Calculated properties

compound	space group	theory	λ (r2SCAN, 0.1 holes/atom)	logarithmic average phonon frequency ω_log at 0.1 holes per atom in r2SCAN [meV]	T_c (anisotropic, r2SCAN, 0.1 holes/atom) [K]	superconducting critical temperature T_c at a hole concentration of 0.1 per atom in r2SCAN [K]
KZnSb	P6₃/mmc	r²SCAN	0.28	10.0	0.4	0.0